Sr2HfAlO6 (Fm-3m) was studied in TM, where its cell volume equals 492.6 Å³ and its number of atoms in the cell equals 40.
trigonal iridium palladium antimonide IrPd2Sb6 (P-31m) was studied in r²SCAN, where its cell volume (Z = 1) equals 211.5 Å³ and its volume per atom equals 23.50 Å³.
Within r²SCAN, rhombohedral barium platinum zinc phosphide Ba2Pt6ZnP (R-3m) is found to have a cell volume (hexagonal axes) of 633.9 Å³, a number of atoms in the cell of 30 and a volume per atom of 21.13 Å³.
hexagonal LaY11 intermetallic (P6/mmm) was studied in r²SCAN, where its cell volume equals 408.2 Å³, its number of formula units Z equals 1 and its volume per atom equals 34.02 Å³.
Within r²SCAN, orthorhombic zinc chromium molybdenum sulfide ZnCrMoS4 (Imm2) is found to have a cell volume (28 atoms) of 510.7 Å³.
Ca4Sn2SeO7 (Pm) was studied in LDA, where its cell volume (14 atoms) equals 195.3 Å³.
rhombohedral TaNi4Al3 intermetallic (R-3m) was studied in r²SCAN, where its cell volume (hexagonal axes, Z = 3) equals 301.2 Å³.
hexagonal ordered Ta0.5Nb0.5N (P-6m2) was studied in r²SCAN, where its cell volume (8 atoms) equals 86.53 Å³ and its volume per atom equals 10.82 Å³.
cubic calcium fluoride CaF2 (Fm-3m) was studied in PBEsol, where its cell volume (12 atoms) equals 159.1 Å³ and its volume per atom equals 13.26 Å³.
LaRhGe (C2/m) was studied in r²SCAN, where its cell volume equals 267.7 Å³, its number of formula units Z equals 4 and its volume per atom equals 22.30 Å³.
Within r²SCAN, InNb3O9 (C2/c) is found to have a cell volume (Z = 4) of 972.9 Å³.
Within SOGGA, orthorhombic NbFeNi intermetallic (Pma2) is found to have a cell volume (Z = 4) of 148.5 Å³ and a volume per atom of 12.37 Å³.
Within PBE, monoclinic Si5GeSb8 (Pm) is found to have a cell volume of 464.4 Å³, a number of formula units Z of 1 and a volume per atom of 33.17 Å³.
Within WC, Mg3CdTe4 (P-43m) is found to have a cell volume of 272.4 Å³ and a number of atoms in the cell of 8.
Within vdW-DF2, orthorhombic barium cadmium bismuth antimonide Ba2Cd6BiSb (Amm2) is found to have a cell volume (20 atoms) of 690.4 Å³.
CuTi2As3 (P-4m2) was studied in PET-OMat-S (machine-learned potential), where its cell volume equals 97.87 Å³ and its number of atoms in the cell equals 6.